Simulation summary

## TlCuF3 (I4/mcm)
DFT (r2SCAN) results
magnetic moment per atom: 0.00 μB/atom

## triclinic C12H12CoN2O6V2 (P-1, triclinic)
r2SCAN+rVV10 results
mean-field transition temperature TMF: 31 K
ΘCW: -30 K
magnon band width: 2.5 meV
maximum magnon velocity v_max: 1.5 km s⁻¹